Calculations on Lu7Ni2Te2 (space group Imm2) with r2SCAN meta-GGA yield an avg. Im ε_inter for λ from 800 to 2500 nm of 26.
With r2SCAN meta-GGA, we obtain for ScAu4In (space group Cmmm) an avg. Im ε_inter for λ from 800 to 2500 nm of 28.
Calculations on ZrRhGa2 (space group Cmcm) with r2SCAN meta-GGA yield an avg. Im ε_inter for λ from 800 to 2500 nm of 26.
Calculations on Ti2Pd2Pt (space group Cmcm) with r2SCAN meta-GGA yield an avg. Im ε_inter for λ from 800 to 2500 nm of 30.
With r2SCAN meta-GGA, we obtain for CrNiAl2 (space group P4/mmm) an avg. Im ε_inter for λ from 800 to 2500 nm of 22.
Calculations on Hf3Ni2Ge3 (space group Cmcm) with r2SCAN meta-GGA yield an avg. Im ε_inter for λ from 800 to 2500 nm of 29.
With r²SCAN+rVV10, we obtain for BaSrPd (space group P3m1) an avg. Im ε_inter for λ from 800 to 2500 nm of 24.
With r2SCAN meta-GGA, we obtain for Ag15AuIn4 (space group P4/mmm) an avg. Im ε_inter for λ from 800 to 2500 nm of 34.
With r2SCAN meta-GGA, we obtain for Ti2NbGa (space group Cmcm) an avg. Im ε_inter for λ from 800 to 2500 nm of 48.
With r2SCAN meta-GGA, we obtain for Ti3Sn (space group Pmmn) an avg. Im ε_inter for λ from 800 to 2500 nm of 38.
Calculations on SrCuZnGe2 (space group I-4m2) with r2SCAN meta-GGA yield an avg. Im ε_inter for λ from 800 to 2500 nm of 13.
With r2SCAN meta-GGA, we obtain for Ti5Au2C3 (space group R-3m) an avg. Im ε_inter for λ from 800 to 2500 nm of 44.
Calculations on FeIr5Al6 (space group Cmmm) with r2SCAN meta-GGA yield an avg. Im ε_inter for λ from 800 to 2500 nm of 14.
Calculations on Sc3InB4 (space group Pmmm) with r2SCAN meta-GGA yield an avg. Im ε_inter for λ from 800 to 2500 nm of 20.
With r2SCAN meta-GGA, we obtain for BaCu5GaP2 (space group P4/mmm) an avg. Im ε_inter for λ from 800 to 2500 nm of 14.
With r2SCAN meta-GGA, we obtain for Hf3TiSi4 (space group Pm) an avg. Im ε_inter for λ from 800 to 2500 nm of 41.